NbW$_{6}$Mo (space group No. 65) by r²SCAN => plasma frequency 7.07 eV, rms Fermi velocity 9.08 ×10⁵ m/s, resistivity times mean free path 9.51 ×10⁻¹⁶ Ω m², lowest plasma frequency 7.06 eV, highest plasma frequency 7.08 eV, resistivity times mean free path along best axis 9.20 ×10⁻¹⁶ Ω m²
Sr$_{2}$CaPd$_{2}$Pt$_{7}$ (space group No. 166) by r²SCAN => plasma frequency 3.50 eV, rms Fermi velocity 4.07 ×10⁵ m/s, resistivity times mean free path 18.1 ×10⁻¹⁶ Ω m², lowest plasma frequency 1.81 eV, highest plasma frequency 4.09 eV, resistivity times mean free path along best axis 13.6 ×10⁻¹⁶ Ω m²
LaTa$_{2}$Ru$_{2}$ (space group No. 139) by r²SCAN => plasma frequency 3.72 eV, rms Fermi velocity 3.91 ×10⁵ m/s, resistivity times mean free path 14.7 ×10⁻¹⁶ Ω m², lowest plasma frequency 3.02 eV, highest plasma frequency 4.02 eV, resistivity times mean free path along best axis 13.1 ×10⁻¹⁶ Ω m²
Sc4SiSb (space group P21/m) by r²SCAN => plasma frequency 1.64 eV, rms Fermi velocity 1.81 ×10⁵ m/s, resistivity times mean free path 34.5 ×10⁻¹⁶ Ω m², lowest plasma frequency 1.01 eV, highest plasma frequency 2.33 eV, resistivity times mean free path along best axis 17.3 ×10⁻¹⁶ Ω m²
La$_{5}$Ni$_{5}$Cu$_{2}$ (space group No. 12) by r²SCAN => plasma frequency 2.64 eV, rms Fermi velocity 2.83 ×10⁵ m/s, resistivity times mean free path 21.6 ×10⁻¹⁶ Ω m², lowest plasma frequency 2.15 eV, highest plasma frequency 3.05 eV, resistivity times mean free path along best axis 17.5 ×10⁻¹⁶ Ω m²
CaIr$_{2}$Ga$_{2}$ (space group No. 129) by r²SCAN => plasma frequency 3.79 eV, rms Fermi velocity 5.77 ×10⁵ m/s, resistivity times mean free path 20.3 ×10⁻¹⁶ Ω m², lowest plasma frequency 2.42 eV, highest plasma frequency 4.32 eV, resistivity times mean free path along best axis 15.8 ×10⁻¹⁶ Ω m²
In$_{6}$SnBi$_{2}$ (space group No. 12) by r2SCAN+rVV10 => plasma frequency 5.94 eV, rms Fermi velocity 9.04 ×10⁵ m/s, resistivity times mean free path 13.6 ×10⁻¹⁶ Ω m², lowest plasma frequency 5.11 eV, highest plasma frequency 6.41 eV, resistivity times mean free path along best axis 12.0 ×10⁻¹⁶ Ω m²
La$_{4}$Ni$_{2}$Ag$_{3}$ (space group No. 10) by r²SCAN => plasma frequency 3.19 eV, rms Fermi velocity 3.45 ×10⁵ m/s, resistivity times mean free path 17.5 ×10⁻¹⁶ Ω m², lowest plasma frequency 2.55 eV, highest plasma frequency 3.57 eV, resistivity times mean free path along best axis 13.9 ×10⁻¹⁶ Ω m²